## Zr₅Al₂C₃ (zirconium aluminum carbide) (R-3m, #166)
r2SCAN meta-GGA results
electric field gradient Vzz at Al: -5.31 ×10²¹ V/m²
EFG asymmetry parameter η at the Al site: 0.00
Al quadrupolar coupling magnitude: 18.8 MHz
highest Al NQR frequency: 5.65 MHz

## CaScGe₂ (calcium scandium germanide) (Amm2, #38)
r2SCAN meta-GGA results
crystallographic density Dx: 4.430 g/cm3
average nearest-neighbor distance: 2.736 angstrom
a-axis length: 3.850 angstrom
length of lattice vector b: 4.253 angstrom
lattice parameter c: 10.54 angstrom
average distance from the Ca site to its 7 nearest neighbors: 3.010 angstrom

## orthorhombic perovskite PrInO₃
full matrix elements in PBEsol, on HSE06's bands results
mobility of electrons from a full-matrix-element calculation: 94 cm²/Vs

## BaInCr2O8 (P-3)
r²SCAN+U results
resistivity × MFP, worst axis: 129 ×10⁻¹⁶ Ω m²
current spin polarization: 100 %

## Ta-Co compound TaCo₃ (P6₃/mmc, #194)
EAM (force field) results
B0: 230 GPa

## ScMoB3 (Cmcm)
r2SCAN meta-GGA results
C11: 425 GPa
C12: 137 GPa
C13: 124 GPa
C22: 577 GPa
C23: 78.6 GPa
C33: 577 GPa

## La-Zn-In compound La₆Zn₅In (Cmmm, #65)
r2SCAN meta-GGA results
electric field gradient Vzz at In: -1.13 ×10²¹ V/m²
EFG asymmetry parameter η at the In site: 0.24
In quadrupolar coupling magnitude: 21.1 MHz
highest In NQR frequency: 3.50 MHz

## C₄H₁₄Cl₄HgN₂ (P2₁/c, #14)
r²SCAN+rVV10 results
hole effective mass at 8° from the c axis: 1.3 m0
hole effective mass along the b axis: 1.5 m0
mh at 8° to the (100) plane normal: 4.4 m0

## Ta₂TiWC₃ (tantalum titanium tungsten carbide) (R3m, #160)
DFT (PBEsol) results
lowest zone-center optical phonon frequency (negative if imaginary): 63.64 1/cm
phonon-limited basal-plane resistivity at room temperature: 82.94 micro-ohm cm
c-axis ρe-ph at room temperature: 60.55 micro-ohm cm
electron-phonon coupling constant λ: 1.046
electron mean free path at room temperature: 2.055 nm

## Li2RuIrNi2Ga2 (P-4m2), 1 + 1 superlattice
r2SCAN meta-GGA results
E_form: -0.28 eV atom⁻¹

## BaAg2SnSb2 (P-3m1)
HSE06 hybrid DFT results
computed Eg (with SOC): 0.00 eV

## Co-Ni-Ga compound CoNiGa₂ (P4mm, #99)
MACE-MPA-0 (machine-learned potential) results
atomic volume: 12.2 A^3/atom

## Cd2Zn3S2Se3 (R3m), +2% biaxial strain in the (11-20) plane
HSE06 hybrid DFT results
lowest zone-center optical phonon frequency (negative if imaginary): 32.41 1/cm

## FrTbTe₂ (francium terbium telluride) (R-3m, #166)
r²SCAN+rVV10 results
electron band mass: 0.44 m0

## Sc-Co-Pd-Zn compound ScCoPdZn (F-43m, #216)
r2SCAN meta-GGA results
bare plasma frequency ωpl: 3.02 eV
root-mean-square Fermi velocity: 3.89 ×10⁵ m/s
λ × ρ0: 22.4 ×10⁻¹⁶ Ω m²

## Co-Pd compound Co₂Pd (I4/mmm, #139)
r2SCAN meta-GGA results
real part ε1 of the complex permittivity for 633 nm light: -21
optical dielectric constant (imaginary part, 633 nm): 25